| compound | symmetry | system | theory | remark | result |
|---|---|---|---|---|---|
| Fe2Pt7 | Fmmm | - | PET-OMat-S (machine-learned potential) | - | lowest q = 0 optical phonon frequency ν_opt (minus sign if imaginary) 81.89 cm-1 |
| ordered MgTe0.75Se0.25 | R3m | - | r2SCAN+rVV10 | - | largest phonon frequency in the Brillouin zone 320 cm-1; highest longitudinal-optic mode frequency at the Brillouin zone centre 320 cm-1; arithmetic mean of the phonon frequencies 167 cm-1; Debye temperature from the first moment of the phonon density of states 321 K; largest frequency gap in the phonon band structure 68 cm-1; energy of zero-point lattice vibrations 31.1 meV per atom |
| CdKNaSe2 | I-4m2 | - | WC | - | conduction-band effective mass 0.16 m0 |
| C13H15Cl2NO2 | P-1 | - | r2SCAN+rVV10 shifted to the HSE06 gap | - | calculated optical absorption onset relative to Eg 0.07 eV; direct absorption onset at α = 10 μm⁻¹ 3.00 eV; 589 nm absorption coefficient due to k-conserving transitions 0.00 per μm; ideal solar cell efficiency for a 0.5 μm thick absorber with direct absorption only 8.7 % |
| Ba3O12Sc2SrTa2 | Pn-3m | - | r2SCAN, of the electrons alone, at long wavelengths | - | birefringence 0.000; real part of the refractive index 2.118 |
| GaK3Se3 | C2/m | - | r2SCAN+rVV10 shifted to the HSE06 gap | - | direct absorption onset at α = 1 μm⁻¹ 3.45 eV; calculated optical absorption onset relative to Eg 0.28 eV; direct absorption onset at α = 10 μm⁻¹ 3.90 eV; 589 nm absorption coefficient due to k-conserving transitions 0.00 per μm; ideal solar cell efficiency for a 0.5 μm thick absorber with direct absorption only 1.4 % |
| YHfB4 | P6/mmm | - | r2SCAN | - | real part of the dielectric function at 633 nm 10; imaginary part of the dielectric function at 633 nm 8.9 |
| AlCl6Cs2K | Fm-3m | - | r2SCAN+rVV10 | - | mean energy of the filled chlorine 3p states measured from the valence band edge -1.26 eV |
| GeMg2N4Sn | Pmn21 | positive charge carriers (holes) | r2SCAN with spin–orbit coupling | - | maximum PF/τ at 300 K 26 ×10¹⁰ W/(m K² s); maximum PF/τ at 600 K 49 ×10¹⁰ W/(m K² s); maximum PF/τ at 900 K 59 ×10¹⁰ W/(m K² s) |
| RuMo2Se4 | P-1 | Sb on Se's site, site 2i at 0.12 0.28 0.88, in the growth that favours it most | r2SCAN with HSE06 band edges | - | formation energy in the 0 charge state with the Fermi level at the valence band maximum 1.11 eV; formation energy in the -1 charge state with the Fermi level at the valence band maximum 1.37 eV |
| MgIrF6 | R-3 | - | r2SCAN and HSE06 | - | static relative permittivity 4.6 |
| Sc3Hf4N8 | C2/m | - | r2SCAN | - | bulk modulus B 221 GPa |
| Ni4InSb | Cmcm | - | the bands' velocities (r2SCAN, with PBEsol's spin-orbit correction) | - | unscreened plasma frequency (r2SCAN, spin-orbit corrected where applicable) 3.17 eV |
| O8Sr6Zr | Fm-3m | V_{O}, at (0.21, 0, 0) on a 24e lattice site | HSE06 | further charges may be stable | (2+/1+) thermodynamic transition level above the valence band edge 2.77 eV; (2+/1+) thermodynamic transition level below the conduction band edge 2.53 eV; (1+/0) thermodynamic transition level above the valence band edge 4.12 eV; (1+/0) thermodynamic transition level below the conduction band edge 1.18 eV |
| AlGa2N3 | I-4m2 | - | G0W0+BSE | - | RI at 589 nm (incl. excitons) 2.278 |
| InSe5Sn4 | Immm | - | r2SCAN+rVV10 | - | Bader partial charge averaged over In sites 0.86 e; Bader partial charge averaged over Sn sites 0.92 e; Bader partial charge averaged over Se sites -0.91 e |